Simulation summary

At the MS2 level, zinc-blende GaSb (F-43m) (at 3 GPa) shows an atomic volume of 27 Å3/atom. At the PBEsol level, intermetallic YbNiAl2 (#63) shows an energy to promote an f electron to empty band states (Hubbard-I limit) of 6.1 eV. According to PBEsol, a (010)-oriented surface of intermetallic Nb2WMo3 (#35) (slab thickness = 9.0 Å) has an electronic DOS in a window of about ±0.2 eV centered on the Fermi energy of 0.799 states/eV per atom. According to PBE, InAlP2 (P3m1) (on the lattice of GaAlP2) has a directionally averaged hole effective mass (harmonic mean) of 0.346 m₀. At the r2SCAN level, yttrium bismuth niobium oxide (YBiNb2O8) (#5) shows a high-frequency dielectric constant of 5.27, a lowest zone-center optical phonon frequency of 88 cm^-1, a highest zone-centre vibrational frequency including the LO shift of 821 cm^-1 and a mean infrared-active phonon frequency of 131 cm^-1. At the PBEsol level, cadmium zinc antimonide (CdZn2Sb2) (#164) shows a lowest q = 0 optical phonon frequency ν_opt (minus sign if imaginary) of 47.84 cm^-1. At the r2SCAN level, CrO2H (#31) shows a mass density of 4.53 g/cc, a decomposition energy ΔEd (compound minus competing phases) of -8 meV atom⁻¹ and a cohesive energy (E_coh) of 4.81 eV/atom. In experiments on CrO2H (bracewellite, Pnma), the density is 4.286 g/cm³ (X-ray density). According to isotropic Eliashberg theory in PBEsol, intermetallic Pd5GaBi (#123) has a superconducting critical temperature Tc from the isotropic Eliashberg equations of 0.0 K. At the vdW-DF2 level, Pb2NH (#166) shows an atomic volume of 21 Å3/atom. According to r2SCAN, the (010) surface of KCNS (Pbcm) (13.1 Å film) has a theoretical band gap Eg of 4.6 eV. At the PBE level, Zr3Si3N8 (#6) (remark: doubtful) shows a directionally averaged hole effective mass (harmonic mean) of 1.639 m₀. At the PBEsol+DMFT at 600 K with a fixed double counting level, intermetallic ThFe3Ni2 (#191) (double counting: fixed, kelvin: 600) shows a proportion of states on the magnetic ions at the poorer edge of the DMFT band gap, defined as 0 if the gap is absent or set by a broad band of 0.0 %. According to r2SCAN, tantalum germanide (TaGe) (#194) has a ΔHf of 0.3 eV/atom. According to r2SCAN+rVV10, LiAuO2 (C2/m) has a ΔHf of -1.0 eV/atom. At the PBEsol level, tin silicide (SnSi5) (#119) shows a shear modulus (VRH average) of 50.33 GPa, an E_Hill of 125.2 GPa, an elastic modulus C11 of 155.5 GPa, an elastic modulus C12 of 33.79 GPa and an elastic modulus C13 of 55.46 GPa. According to r2SCAN, PbMg2N2 (P-3m1) (on the lattice of CaMg2N2) has a lowest q = 0 optical phonon frequency ν_opt (minus sign if imaginary) of 90.56 cm^-1. According to PBEsol, chromium cobalt arsenide (Cr4CoAs4) (#87) has a mass density of 7.62 g/cc and a density of states at the Fermi level of 1.01 per eV per atom. At the r2SCAN+rVV10 level, barium copper zinc selenide (Ba2Cu2ZnSe4) (#70) shows a mass density of 5.37 g/cc, a decomposition energy ΔEd (compound minus competing phases) of 325 meV atom⁻¹ and a cohesive energy (E_coh) of 3.79 eV/atom. At the PBE level, silver iodide (AgI3) (#166) shows a mass density of 4.92 g/cc, a decomposition energy ΔEd (compound minus competing phases) of 33 meV atom⁻¹ and a cohesive energy (E_coh) of 1.72 eV/atom. At the r2SCAN+rVV10 level, yttrium ruthenium iodide (Y3RuI3) (#11) shows a majority-minus-minority spin polarisation of the current of 0.0 %, a r.m.s. velocity on the Fermi surface of 1.81 10⁵ m/s, a min. plasma freq. over all directions of 0.38 eV, a ρλ figure of merit of 141.8 10⁻¹⁶ Ω m², a ρλ along the best axis of 63.0 10⁻¹⁶ Ω m² and a product of bulk resistivity and mean free path along the least favourable axis of 456.3 10⁻¹⁶ Ω m². According to r2SCAN, potassium strontium chloride (KSrCl3) (#62) has an atomic volume of 32 Å3/atom. At the HSE06@PBE level, potassium zinc selenide (K6ZnSe4) (#186) shows a theoretical band gap Eg of 2.5 eV. At the r2SCAN level, barium beryllium oxide (BaBe3O4) (#182) shows a mass density of 4.39 g/cc and a cohesive energy (E_coh) of 6.04 eV/atom. According to r2SCAN, platinum aluminum tantalum oxide (Pt2AlTaO8) (#44) has a magnetization M of 0.0 μ_B/atom.